Simulation summary

Calculations on Ce$_{3}$PuRb$_{3}$S$_{8}$ (space group R-3m, No. 166) with r2SCAN+rVV10 yield a spontaneous magnetization of 0.18 T and a P(E$_{F}$) of 100 %.
Calculations on AlY$_{2}$Zr (space group Imm2, No. 44) with r²SCAN yield a L* value of 79, an a* of -1, a color parameter b* of -2 and a metric chroma C*$_{ab}$ of 2.